Calculated properties

Within r²SCAN, VFe3B4 in P21/m is found to have a total magnetization of 0.00 μB per formula unit. Within PBE+D3(BJ), VSnS2Se2 in C2/m, monoclinic (remark: another spin order may be lower) is found to have a total magnetization of 0.79 μB per formula unit. Within rev-vdW-DF2, Ti2Te3 in P63/mmc, hexagonal is found to have a total magnetization of 0.00 μB per formula unit. Within GGA-PBEsol, KBiRu2O6 in Imm2 (remark: another spin order may be lower) is found to have a total magnetization of 2.79 μB per formula unit. ScCu2Al in Fm-3m was studied in r²SCAN, where its total magnetization equals 0.00 μB per formula unit. Within r²SCAN, Be3Si9B36C in R3m, rhombohedral is found to have a total magnetization of 0.00 μB per formula unit. Within r²SCAN, SrScTi3SiN3 in Cmcm, orthorhombic (remark: the magnetic order is undecided) is found to have a total magnetization of 0.00 μB per formula unit. Within GGA-PBEsol, Zr2VN3 in Immm, orthorhombic (remark: other calculations of this phase find no net moment) is found to have a total magnetization of 1.22 μB per formula unit.